DFT results

r²SCAN predicts that In2Rh3Sc (space group P-3m1, no. 164) has an energy above hull of 5 meV/atom, a cohesive energy of 4.98 eV/atom, a states at Fermi level of 0.34 per eV per atom, an unenhanced Sommerfeld coefficient of 4.80 mJ/(mol K²) and a density of 9.86 g/cm³.

r²SCAN gives FeRhIrAl (space group F-43m) an energy above hull of 3 meV/atom, a cohesive energy of 5.89 eV/atom, a states at Fermi level of 0.53 per eV per atom, an unenhanced Sommerfeld coefficient of 5.00 mJ/(mol K²), a density of 11.67 g/cm³ and a formation energy with spin-orbit coupling of -0.669 eV/atom.

r²SCAN predicts that Rh5SiZr (space group P4/mmm, no. 123) has an energy above hull of 62 meV/atom, a cohesive energy of 6.05 eV/atom, a states at Fermi level of 0.64 per eV per atom, an unenhanced Sommerfeld coefficient of 10.57 mJ/(mol K²) and a density of 10.08 g/cm³.

r²SCAN gives NbSc4Zn5 (space group P4/mmm, no. 123) an energy above hull of 56 meV/atom, a cohesive energy of 3.30 eV/atom, a states at Fermi level of 0.66 per eV per atom, an unenhanced Sommerfeld coefficient of 15.5 mJ/(mol K²) and a density of 5.59 g/cm³.

r2SCAN+rVV10 predicts that Ge2Sb2S5 (space group P-3m1) has an energy above hull of 141 meV/atom, a cohesive energy of 3.42 eV/atom, a states at Fermi level of 0.12 per eV per atom, an unenhanced Sommerfeld coefficient of 2.52 mJ/(mol K²), a density of 4.44 g/cm³ and a formation energy with spin-orbit coupling of -0.179 eV/atom.

r²SCAN predicts that NbP2Ru3 (space group Pmc21, no. 26) has an energy above hull of 5 meV/atom, a cohesive energy of 6.04 eV/atom, a states at Fermi level of 0.60 per eV per atom, an unenhanced Sommerfeld coefficient of 8.46 mJ/(mol K²) and a density of 9.30 g/cm³.

r²SCAN predicts that AgAu3Ga2 (space group C2/c, no. 15) has an energy above hull of 74 meV/atom, a cohesive energy of 3.23 eV/atom, a states at Fermi level of 0.28 per eV per atom, an unenhanced Sommerfeld coefficient of 3.90 mJ/(mol K²), a density of 12.97 g/cm³ and a formation energy with spin-orbit coupling of -0.104 eV/atom.

r²SCAN predicts that AuC4Sc6 (space group Cmcm, no. 63) has an energy above hull of 64 meV/atom, a cohesive energy of 5.89 eV/atom, a states at Fermi level of 0.29 per eV per atom, an unenhanced Sommerfeld coefficient of 7.5 mJ/(mol K²), a density of 5.06 g/cm³ and a formation energy with spin-orbit coupling of -0.617 eV/atom.